Calculated properties

Crystal & Space group & System & Theory & Remark & Result \\
\hline
Fm$\bar{3}$m Au (110) on top of P4/mmm TiAl (110), coincidence cell 3 & - & - & r2SCAN+rVV10 & - & work of separation per unit area 3.39 J/m^2; shortest distance across the interface 2.40 angstrom; contact potential difference 0.845 eV \\
Sr$_{11}$Bi$_{10}$ & No. 139 & - & r2SCAN+rVV10 & - & average volume per atom 36.0 Å³ per atom \\
Rh$_{3}$Pb$_{2}$Se$_{2}$ & No. 166 & - & DFT-r2SCAN & - & superconducting transition temperature for μ* = 0.10 1.1 K; superconducting transition temperature for μ* = 0.16 0.30 K \\
Pd9SnPb2 & P-3m1 & - & PET-OMat-S (machine-learned potential) & - & formation energy per atom -0.36 eV atom⁻¹ \\
Os$_{2}$Si$_{3}$ & No. 60 & vacant Os site, 4c site at fractional coordinates (0, 0.04, 0.25), growth optimized for forming this defect & r2SCAN with HSE06 band edges & further charges may be stable & formation energy E$_{f}$ of the defect with charge +2 for a Fermi level at the top of the valence band 0.42 eV; formation energy E$_{f}$ of the defect with charge +1 for a Fermi level at the top of the valence band 1.46 eV; formation energy E$_{f}$ of the defect with charge 0 for a Fermi level at the top of the valence band 2.31 eV; formation energy E$_{f}$ of the defect with charge -1 for a Fermi level at the top of the valence band 3.42 eV; formation energy E$_{f}$ of the defect with charge -2 for a Fermi level at the top of the valence band 4.37 eV \\
Ti$_{5}$NiSb$_{3}$ & No. 193 & - & DFT-r2SCAN & - & computed VBM–CBM gap 0.00 eV \\
LiGaW2O8 & P2/c & Nb on W's site & r2SCAN with HSE06 band edges & - & number of unpaired spins in charge state +2 1; number of unpaired spins in charge state +1 0.00; number of unpaired spins in charge state -1 0.00 \\
Pd$_{3}$Ag$_{2}$Al & No. 65 & - & DFT-r2SCAN & - & imaginary part of the interband dielectric function at 3 eV 8.6; imaginary part of the interband dielectric function at 5 eV 4.9 \\
RbPb$_{2}$I$_{4}$Br & No. 140 & - & vdW-DF3-opt2 & - & formation energy per atom -0.93 eV atom⁻¹ \\
zinc-blende InP & - & $\mathrm{S_{i}}$ migration, net charge 0 & DFT-HSE06 & - & E$_{m}$ (3D) 0.97 eV \\
Ti$_{5}$P$_{2}$Te$_{4}$ & No. 166 & - & r2SCAN+rVV10 & - & EFG V$_{zz}$ (P) 0.30 ×10²¹ V/m²; EFG asymmetry parameter η at the P site 0.00 \\
CsYTeSe & No. 160 & - & r2SCAN+rVV10 & - & EFG V$_{zz}$ (Cs) -13.3 ×10²¹ V/m²; EFG asymmetry parameter η at the Cs site 0.00; magnitude of C$_{Q}$(Cs) 1.11 MHz; highest NQR transition frequency for Cs 0.237 MHz; EFG V$_{zz}$ (Y) 1.03 ×10²¹ V/m²; EFG asymmetry parameter η at the Y site 0.00 \\